DFT results

We ran r²SCAN+U+rVV10 on TiCs$_{2}$I$_{4}$ (space group Fmmm) and found that its unit-cell volume (28 atoms) is 1269 Å³. We ran DFT (LDA) on Fe$_{3}$SSe$_{2}$ (space group P4/nmm) and found that its unit-cell volume is 194.9 Å³ and its number of atoms in the cell is 12. When ZnW$_{2}$O$_{4}$ (space group Fd$\bar{3}$m) is calculated with DFT-r2SCAN, the unit-cell volume (Z = 8) is 619.2 Å³. We ran PBE+U on LiVP2O7 (space group P21) and found that its unit-cell volume is 271.9 Å³, its number of atoms in the cell is 22 and its volume per atom is 12.36 Å³. We ran revPBE on X2-yttrium oxyorthosilicate and found that its unit-cell volume (Z = 8) is 901.1 Å³. When Ni$_{3}$Co$_{3}$W$_{2}$ (space group P6$_{3}$/mmc) is calculated with DFT-r2SCAN, the unit-cell volume (Z = 2) is 182.7 Å³. When GaZr$_{5}$ (space group P4/mmm) is calculated with DFT-r2SCAN, the unit-cell volume (Z = 1) is 131.6 Å³. When NaGeTaO$_{5}$ (space group C2/c) is calculated with DFT-HSE06, the unit-cell volume is 416.0 Å³ and the number of atoms in the cell is 32. When Hg$_{3}$CdMg$_{2}$Te$_{6}$ (space group C2) is calculated with PBE+D3, the unit-cell volume is 814.1 Å³, the number of atoms in the cell is 24 and the volume per atom is 33.92 Å³. When CuNiBa$_{2}$As$_{2}$ (space group P$\bar{6}$m2) is calculated with DFT-r2SCAN, the unit-cell volume (Z = 1) is 147.1 Å³. We ran PET-OMat-S (machine-learned potential) on CdAg$_{2}$SiSe$_{4}$ (space group Pmn2$_{1}$) and found that its unit-cell volume is 423.7 Å³ and its number of formula units Z is 2. When In$_{3}$PtPd$_{2}$Ti$_{3}$ (space group P$\bar{6}$2m) is calculated with BEEF-vdW, the unit-cell volume is 164.1 Å³ and the number of formula units Z is 1.